DFT (r2SCAN) predicts that HfVCAs (P6_3mc, #186) (remark: metallic, and in good metals electrons carry most of the heat) has a B/G ratio of 1.49, a speed of longitudinal sound waves of 6.16 km s⁻¹, a transverse elastic wave velocity vt of 3.67 km s⁻¹, a mean sound velocity vm of 4.06 km s⁻¹, a θD of 505 K and a glass limit of κ_lat of 1.3 W/(m·K).
r2SCAN with HSE06 band edges predicts that the Bi self-interstitial (Bi_i) in cubic antiperovskite Ca3BiN has a N_unpaired (q = 0) of 1 and a N_unpaired (q = -1) of 0.00.
DFT (r2SCAN) predicts that Sc3Mo2Si3 (P6_3/mcm, #193) has an unscreened Drude plasma frequency ħω_p of 2.19 eV, a smallest principal Drude plasma energy ħω_p of 1.97 eV, a lowest plasmon energy of 17.86 eV, an αs (opaque sample) of 45 %, a daylight transmission at 10 nm thickness of 23 % and a spectral width of the indefinite-permittivity range of 0.00 eV.
r2SCAN+rVV10 gives KIn2GaBr4 (P2/m, #10) a conduction-band effective mass of 0.34 m₀.
DFT (PBEsol) gives CSi2Ge3 (Imm2, #44) (remark: without LO-TO splitting) a highest-frequency Γ mode without LO–TO splitting of 644 cm-1.
HSEsol gives LiNO3 (R-3c, #167) a theoretical lowest direct band-gap energy E_dir of 5.684 eV.
DFT (r2SCAN) predicts that YSc2MgZn4 (R-3m, #166) has an ε2 at 0.5 eV excluding the intraband (Drude) term of 83, an ε2 at 0.75 eV excluding the intraband (Drude) term of 32, an ε2 at 1 eV excluding the intraband (Drude) term of 21, an ε2 at 1.25 eV excluding the intraband (Drude) term of 21, an ε2 at 1.5 eV excluding the intraband (Drude) term of 17 and an ε2 at 2 eV excluding the intraband (Drude) term of 18.
r2SCAN+rVV10 gives C18H28FeN14O2Se2 (P-1) a hole effective mass mh* at 13° from [010] of 2.1 m₀ and a valence-band hole effective mass at an angle of 14° to the reciprocal axis a* of 19 m₀.
r2SCAN+SOC predicts that CaNiF6 (R-3, #148) has a magnitude of the valence-band spin splitting of 0.00 meV, a valence-band spin-splitting coefficient α of 0.00 eV Å, a CB spin splitting of 0.00 meV and a spin-splitting coefficient αCB of 0.00 eV Å.
DFT (r2SCAN) predicts that Ti4AuC2S (P-6m2) has a formation energy from the elements of -1.11 eV/atom.
r2SCAN+U predicts that Tl2PuF6 (Immm, #71) has an E_hull of 0.0 meV/atom and a density ρ of 7.59 g/cm³.
r2SCAN+rVV10 gives Sr2CaSnN (P4/mmm) an ε2 at 3 eV excluding the intraband (Drude) term of 7.1 and an ε2 at 5 eV excluding the intraband (Drude) term of 3.9.
DFT (r2SCAN) gives NiPtAl2 (P4/mmm, #123) a density ρ of 9.77 g/cm³, a cohesive energy per atom of 5.21 eV/atom and a density of states at the Fermi energy of 0.357 per eV per atom.
DFT (r2SCAN) predicts that Sr2NiWO6 (P2_1/c, #14) has a formation energy from the elements of -2.64 eV/atom.
r2SCAN+SOC gives free holes in Sr2ScO3F (P4/nmm, #129) a Seebeck coefficient α for a doping density of 1e+18/cm³ at 600 K of 696 uV/K, a Seebeck coefficient α for a doping density of 1e+19/cm³ at 600 K of 498 uV/K, a Seebeck coefficient α for a doping density of 1e+20/cm³ at 600 K of 301 uV/K and a Seebeck coefficient α for a doping density of 1e+21/cm³ at 600 K of 128 uV/K.
DFT (PBEsol) predicts that InSc (P4/mmm) has a density of electronic states g(E) within roughly 0.2 eV on either side of the Fermi level of 0.986 states/eV per atom, a direction-averaged Drude plasma frequency of 3.769 eV, an in-plane Drude plasma frequency of 3.787 eV, an intraband plasma energy for polarisation parallel to the c axis of 3.733 eV, a bulk resistivity × MFP, directional mean of 14.48 10⁻¹⁶ Ω m² and a bulk resistivity × MFP, basal plane of 14.85 10⁻¹⁶ Ω m².